Simulation summary

compound & symmetry & system & functional & result \\
\hline
Ag2ZnSnS4(101) surface & I-42m, #121 & terminated by a half-occupied layer of Zn over S & r2SCAN & outer atoms move out from slab middle (Zn) -1.19 Å \\
sulvanite Cu3NbSe4(100) surface & - & terminated by a half-occupied layer of Cu over 2 Se & r2SCAN & outer atoms move out from slab middle (Cu) -0.32 Å \\
YAlS3 & Pnma & (100) surface, ending in 2 S over Y & r2SCAN & outer atoms move out from slab middle (S) -0.10 Å \\
stannite-type Cu2HgSnTe4(101) surface & - & terminated by a half-occupied layer of Hg over Te & r2SCAN+rVV10 & outer atoms move out from slab middle (Hg) -1.17 Å \\
shandite-type Ni3Sn2S2(0001) surface & - & terminated by a half-occupied layer of Sn over S & r2SCAN & outer atoms move out from slab middle (Sn) -0.06 Å \\
C18H10Cl8CuF4N2S2(10-1) surface & P-1, #2 & terminated by H over Cl & r2SCAN+rVV10 & outer atoms move out from slab middle (H) 0.30 Å \\
La3Si6N11 & P4bm & (100) surface, ending in N over Si & r2SCAN & outer atoms move out from slab middle (N) 0.10 Å \\
Zr2Sn(100) surface & Pnma, #62 & terminated by Zr over Zr and Sn & r2SCAN & outer atoms move out from slab middle (Zr) -0.16 Å \\
delafossite LaCuO2(02-21) surface & - & terminated by a half-occupied layer of La over O & r2SCAN & outer atoms move out from slab middle (La) -0.20 Å \\
Ta3O7F(010) surface & Cmmm, #65 & terminated by O over Ta & r2SCAN & outer atoms move out from slab middle (O) 0.21 Å \\
Ba2CaTe3(10-11) surface & P-3m1, #164 & terminated by a half-occupied layer of Te over Ba, Te and Ca & r2SCAN+rVV10 & outer atoms move out from slab middle (Te) 0.18 Å \\
V6ZnAl5(011) surface & Immm, #71 & terminated by a half-occupied layer of Zn over V & r2SCAN & outer atoms move out from slab middle (Zn) -0.20 Å \\